First-principles data

| formula | space group | method | result | expt. |
|---|---|---|---|---|
| B2Nb3Ru5 | P4/mbm, no. 127 | r²SCAN | shear modulus 159 GPa; Young's modulus 403 GPa | - |
| CaO | P63/mmc | r²SCAN | shear modulus 74 GPa; Young's modulus 182 GPa | CaO (Fm-3m): shear modulus 76.1 GPa (polycrystal, 298 K), Young's modulus 200 GPa (ceramic) |
| PdPt6Sb | Fm-3m, no. 225 | r²SCAN | shear modulus 44 GPa; Young's modulus 124 GPa | - |
| Fe7Ti | Im-3m, no. 229 | r²SCAN | shear modulus 43 GPa | - |